r²SCAN+rVV10 predicts that orthorhombic In<sub>2</sub>Au<sub>5</sub> (Cccm) has a volume of the conventional unit cell of 527.5 Å³ and a number of formula units Z of 4.